{"compound": "FeSiAs", "space_group": "F-43m", "method": "DFT (r2SCAN)", "volume of the conventional unit cell [Å³]": 165.8, "number of formula units Z": 4}
{"compound": "hexagonal BiLaPd₂", "space_group": "P6₃/mmc, hexagonal", "method": "DFT (r2SCAN)", "unit cell volume (8 atoms) [Å³]": 183.8}
{"compound": "trigonal C₂GeMo", "space_group": "P3m1, trigonal", "method": "MS1", "volume of the unit cell [Å³]": 98.44, "number of atoms in the cell": 8}
{"compound": "Ga3Al2As5", "space_group": "R3m", "method": "DFT (LDA)", "unit cell volume (hexagonal axes) [Å³]": 667.8, "number of atoms in the cell": 30, "volume per atom [Å³]": 22.26}
{"compound": "tetragonal As₅Ca₂Ni₆", "space_group": "I4/mmm, tetragonal", "method": "DFT (r2SCAN)", "cell volume V [Å³]": 404.8, "number of formula units Z": 2}
{"compound": "Cu4Sn2Te5S", "space_group": "Cm", "method": "MACE-MPA-0 (machine-learned potential)", "cell volume [Å³]": 673.1, "number of formula units Z": 2}
{"compound": "trigonal C₉Si₄Sn₃", "space_group": "P3m1, trigonal", "method": "DFT-PBEsol", "volume of the conventional unit cell [Å³]": 186.1, "number of atoms in the cell": 16}
{"compound": "orthorhombic AlHK₂Te₂", "space_group": "Ibam, orthorhombic", "method": "r2SCAN+rVV10", "cell volume V (24 atoms) [Å³]": 849.8, "volume per atom [Å³]": 35.41}
{"compound": "tetragonal HfN₂Zn", "space_group": "I4̄2d, tetragonal", "method": "MS0", "conventional cell volume (16 atoms) [Å³]": 214.7}
{"compound": "tetragonal Mo₂N₅Ti₂V", "space_group": "I4mm, tetragonal", "method": "PET-OMat-S (machine-learned potential)", "conventional cell volume [Å³]": 193.8, "number of atoms in the cell": 20, "volume per atom [Å³]": 9.691}
{"compound": "orthorhombic Al₂Ti", "space_group": "Cmmm, orthorhombic", "method": "PET-MAD-S 1.6 (machine-learned potential)", "unit cell volume [Å³]": 188.5, "number of atoms in the cell": 12}
{"compound": "orthorhombic In₂Pt₃", "space_group": "Pnma, orthorhombic", "method": "DFT (r2SCAN)", "conventional cell volume [Å³]": 738.0, "number of formula units Z": 8}